First-principles data

With r²SCAN, we obtain for a film of Co2Si on Si(111), with segregated S an interface energy of 0.34 J/m^2.
Calculations on a film of Zr5Si3 on Si(110), with segregated Al with r²SCAN yield an interface energy of 0.75 J/m^2.
With r²SCAN, we obtain for a film of Pb on O-terminated diamond(111) an interface energy of -1.72 J/m^2.
Calculations on a film of VNi2Ga on 6H-SiC(000-1) with r²SCAN yield an interface energy of 1.53 J/m^2.
Calculations on a film of TiSb on ZnO(0001) with r²SCAN yield an interface energy of -2.38 J/m^2.
Calculations on a film of CaGe on AlGaN2(0001) with r²SCAN yield an interface energy of 1.21 J/m^2.
With r²SCAN, we obtain for a film of TiSi2 on Si(001), with segregated O an interface energy of 0.84 J/m^2.
Calculations on Mo3Si on H-terminated diamond(111) with r²SCAN yield an interface energy of 1.65 J/m^2.
With r²SCAN, we obtain for a film of Be on BAs(001) an interface energy of 1.72 J/m^2.
Calculations on a film of Ti3Au on diamond(111) with r²SCAN yield an interface energy of 2.52 J/m^2.
Calculations on a film of SrSi on Si(001), with segregated Sn with r²SCAN yield an interface energy of 0.42 J/m^2.
With r²SCAN, we obtain for Mg2Er on CdS(0001) an interface energy of -2.18 J/m^2.
With r²SCAN, we obtain for a film of HfRu on 6H-SiC(000-1) an interface energy of 2.06 J/m^2.
Calculations on a film of TiAl on ZnO(0001) with r²SCAN yield an interface energy of -4.91 J/m^2.
Calculations on a film of MgAg on GaN(000-1) with r²SCAN yield an interface energy of 1.01 J/m^2.
With r²SCAN, we obtain for a film of La on InGaP2(110) an interface energy of -3.36 J/m^2.
With r²SCAN, we obtain for a film of ScNi5 on ZnO(000-1) an interface energy of -1.28 J/m^2.
With r²SCAN, we obtain for a film of LaRh2 on GaN(10-10) an interface energy of 0.97 J/m^2.
Calculations on a film of Ta2Si on Si(001), with segregated H with r²SCAN yield an interface energy of 1.42 J/m^2.
With r²SCAN, we obtain for a film of Y3Si5 on GaP(001) an interface energy of 0.263 J/m^2.
With r²SCAN, we obtain for a film of WB on AlGaAs2(110) an interface energy of 1.99 J/m^2.
Calculations on a film of Hf2Cu on ZnO(0001) with r²SCAN yield an interface energy of -4.58 J/m^2.
Calculations on PdAs2 on ZnSe(001) with r²SCAN yield an interface energy of 1.14 J/m^2.
Calculations on ScB12 on AlP(110) with r²SCAN yield an interface energy of 1.72 J/m^2.
With r²SCAN, we obtain for a film of NiSi on BeTe(001) an interface energy of 1.63 J/m^2.
Calculations on a film of In on 6H-SiC(000-1) with r²SCAN yield an interface energy of 1.48 J/m^2.
Calculations on a film of V2C on GaP(110) with r²SCAN yield an interface energy of 1.43 J/m^2.
Calculations on a film of C49-TiSi2 on CdSe(000-1) with r²SCAN yield an interface energy of 0.08 J/m^2.
With r²SCAN, we obtain for a film of Ta2C on Cd2SeTe(001) an interface energy of 0.85 J/m^2.
Calculations on TiSi on Si(001) with r²SCAN yield an interface energy of 1.55 J/m^2.
With r²SCAN, we obtain for Ir on β-Ga2O3(010) an interface energy of 2.86 J/m^2.
Calculations on ScB12 on 4H-SiC(0001) with r²SCAN yield an interface energy of 1.43 J/m^2.